Simulation summary

K2Ce2S5 (Cmce); r2SCAN+rVV10; energy separation ΔE to the next valence band: 0.00 eV
Ca3PdP2 (Pnma); r2SCAN; energy separation ΔE to the next valence band: 0.00 eV
CsRbNaAs (P63mc); r2SCAN+rVV10; energy separation ΔE to the next valence band: 0.00 eV
C6H10N2S2 (C2/c); r2SCAN+rVV10; energy separation ΔE to the next valence band: 0.00 eV